Calculations on trigonal CaLaPd2Ga2 (P-3m1, trigonal) with r2SCAN yield an elastic shear modulus of 17.0 GPa, an E of 46.9 GPa, a negative ratio of transverse to axial strain of 0.38, a density ρ of 6.68 g/cm3, a hydrostatic bulk modulus of 54.4 GPa and a universal elastic anisotropy index of 1.1.

With r2SCAN+rVV10, we obtain for P-3m1 SnS2(0001) on R3m MoS2(0001) a work of separation (WoS) of 0.27 J/m2, a minimum atom–atom distance between film and substrate of 3.45 Å and a potential step due to the interface dipole of -0.05 eV.

With PET-OMat-S (machine-learned potential), we obtain for the (010) face of orthorhombic InGaAlSb3 (Amm2, orthorhombic) (8.7 Å thick) a γ_surf of 0.27 J/m2.

With r2SCAN, we obtain for orthorhombic Ta3AlN (Cmcm, orthorhombic) an average volume per atom of 14.4 Å3/atom.

Calculations on Mo_V in brannerite-type ZnV2O6 (C2/m, monoclinic) with DD-RSH-CAM (remark: further charges may be stable) yield a (+/0) CTL above the VBM of 2.82 eV.

Calculations on tetragonal ZrNi9Sn2 (P4/mmm, tetragonal) with r2SCAN yield a zirconium 4d occupation number per atom of 3.3, a barycentre of the filled part of the Zr 4d band referenced to the Fermi energy of -3.03 eV, a nickel 3d occupation number per atom of 8.9, a barycentre of the filled part of the Ni 3d band referenced to the Fermi energy of -1.82 eV, a tin 5s occupation number per atom of 1.5 and a barycentre of the filled part of the Sn 5s band referenced to the Fermi energy of -8.60 eV.

Calculations on tetragonal Sr2CuCrO3S (P4/nmm, tetragonal) with r2SCAN yield an elastic shear modulus of 62.5 GPa, an E of 156 GPa, a negative ratio of transverse to axial strain of 0.25, a density ρ of 5.27 g/cm3, a hydrostatic bulk modulus of 101 GPa and a universal elastic anisotropy index of 0.26.

With r2SCAN, we obtain for beta-FeP4 an averaged Fe self-IFC of 318 N/m and an averaged P self-IFC of 247 N/m.

Calculations on triclinic BaSc2Te4O12 (P-1, triclinic) (-3.6% uniaxial strain parallel to [100]) with r2SCAN yield a longest Sc–neighbour distance in the first coordination sphere of 2.197 Å and an average transverse strain of 1.904 %.

Calculations on the (113) surface of ThCr2Si2C (P4/mmm) with PBEsol yield a γ_surf of 2.17 J/m2.

With r2SCAN, we obtain for rhombohedral BaAg2Sn (R-3m, rhombohedral) an elastic shear modulus of 20.9 GPa, an E of 53.8 GPa, a negative ratio of transverse to axial strain of 0.29, a density ρ of 6.85 g/cm3, a hydrostatic bulk modulus of 40.1 GPa and a universal elastic anisotropy index of 0.89.

With PBEsol, we obtain for ScInW2O8 (P-3m1) a Hill-averaged shear modulus G_H of 17.79 GPa, a polycrystalline Young's modulus (Hill) of 46.34 GPa, an elastic stiffness c11 of 91.50 GPa, an elastic stiffness c12 of 44.80 GPa and an elastic stiffness c13 of 20.33 GPa.

With r2SCAN+rVV10, we obtain for monoclinic Tl2PbUSe4 (P2/m, monoclinic) a depth of the opposite-spin VBM below the overall VBM of 0.17 eV and an opposite-spin conduction band edge above the CBM of 0.61 eV.

With HSE06, we obtain for trigonal Na2Ta2Se3S (P3m1, trigonal) (+1% (0001) biaxial strain) an average volume per atom of 19.6 Å3/atom.

Calculations on monoclinic CaZnAs (C2/m, monoclinic) with r2SCAN yield a heat of formation of -0.90 eV atom⁻¹.

Calculations on FeAlBP3O12 (P63) (temperature: 300) with HSE06 yield a proportion of heat-carrying phonon scattering due to 4-phonon interactions at 300 K (Peierls-Boltzmann equation, HSE06 hybrid functional) of 17.4 % and a Λ_50 at 300 K (phonon BTE, HSE06) of 49.3 nm.

With r2SCAN, we obtain for K2Na3AuO4 (C2/m) a lattice constant a of 5.763 Å, a cell length b of 10.56 Å and a c of 5.893 Å.

With r2SCAN+rVV10, we obtain for trigonal LiAgNpCl6 (P-31c, trigonal) a separation of the two highest valence bands in the VBM spin channel of 0.01 eV.

Calculations on monoclinic Rb2KIrF6 (C2/m, monoclinic) with r2SCAN yield an avg. Bader vol. (Rb) of 26.5 Å3, an avg. Bader vol. (K) of 17.7 Å3, an avg. Bader vol. (Ir) of 13.8 Å3 and an avg. Bader vol. (F) of 15.6 Å3.

With r2SCAN, we obtain for the (101) surface of Sr3GaAlSn2 (Imm2) (ending in Ga over Al) a workfunction of 3.72 eV.

With r2SCAN, we obtain for orthorhombic InGa2P3 (Cmc2_1, orthorhombic) a lattice constant a of 3.939 Å, a cell length b of 20.56 Å, a c of 6.508 Å, a density ρ of 4.375 g/cm3, a mean nearest-neighbor separation of 2.389 Å and a shortest center-to-vertex distance in the P coordination polyhedron of 2.353 Å.

With r2SCAN, we obtain for tetragonal Zr3Cu4Ge6 (I4/mmm, tetragonal) a Zr 4d partial density of states at the Fermi level per eV per Zr atom of 0.46, a Cu 3d partial density of states at the Fermi level per eV per Cu atom of 0.073, a Ge 4s partial density of states at the Fermi level per eV per Ge atom of 0.017 and a Ge 4p partial density of states at the Fermi level per eV per Ge atom of 0.18.

Calculations on orthorhombic Sc4Ni13C4 (Cmmm, orthorhombic) with r2SCAN yield a hyperbolic window width of 0.00 eV and an absorptive part ε_2 of the interband dielectric function averaged from 800 to 2500 nm of 39.

With r2SCAN+rVV10, we obtain for trigonal GeO2(10-10) on a CsCl-type TlCl(110) substrate a minimum atom–atom distance between film and substrate of 2.19 Å and a potential step due to the interface dipole of 1.18 eV.